Calculated properties

C10H8N8 (#2); r2SCAN+rVV10; cell volume per atom: 9.2 Å³/atom
Ge4RuP4 (#1), -2.25% uniaxial strain along [100], other dimensions held; MVS; conduction-band effective mass: 0.27 m_e